Computed values

Compound, Symmetry, Functional, Result
Li₃Co₄Ni₂Ge₃, #44, PET-OMat-S (machine-learned potential), unit cell volume (24 atoms) 266.3 Å³
BaAg₂Ge₂, #139, r²SCAN, conventional cell volume (Z = 2) 230.9 Å³
Co2Ag, I4/mcm, EAM (force field), conventional cell volume (12 atoms) 173.5 Å³; volume per atom 14.46 Å³
KZnInSbAs, #62, HSE06+D3, cell volume V (Z = 4) 531.0 Å³
Zr₂N₂Se, #164, HSE06, unit cell volume 75.85 Å³; number of formula units Z 1
Y2Sc2InN5, Immm, AM05, unit-cell volume 256.0 Å³; number of atoms in the cell 20
RhCu2In, P4/mmm, GGA-PBEsol, volume of the unit cell 55.86 Å³; number of atoms in the cell 4
YIn₂Sc₃O₆, #12, r²SCAN, cell volume 377.4 Å³; number of atoms in the cell 24
Ba₃HfTi₂O₉, #123, MACE-MPA-0 (machine-learned potential), cell volume V (15 atoms) 205.9 Å³
In2Ir2O7, Fd-3m, r²SCAN, volume of the unit cell (88 atoms) 1004 Å³
BeHg₃Te₄, #215, SevenNet-0 (machine-learned potential), unit cell volume 260.5 Å³; number of atoms in the cell 8
scrutinyite (lead(IV) oxide), -, GGA-PBEsol, cell volume V (12 atoms) 164.8 Å³
La3AsO, Pm-3m, r2SCAN+rVV10, unit cell volume (5 atoms) 118.5 Å³; volume per atom 23.70 Å³
Zr2NbN3, Immm, MACE-MPA-0 (machine-learned potential), cell volume V (12 atoms) 141.9 Å³; volume per atom 11.82 Å³
Ba₂Fe₃O₅, #71, SevenNet-0 (machine-learned potential), volume of the conventional unit cell (20 atoms) 302.7 Å³
BePbAs₂, #160, r²SCAN, volume of the unit cell (hexagonal axes) 283.5 Å³; number of atoms in the cell 12; volume per atom 23.62 Å³